Computed values

Q: What does r²SCAN give for Sr₂PtP₂ [C2/m]?
A: The free-carrier plasma energy without interband screening is 2.72 eV, the minimum principal-axis bare plasma energy ħω_p,min is 0.80 eV, the lowest plasmon frequency is 14.36 eV, the opaque-surface solar absorptance α_sol is 60 %, the luminous transmittance of a 10 nm thick film is 48 % and the width of the hyperbolic region is 0.47 eV.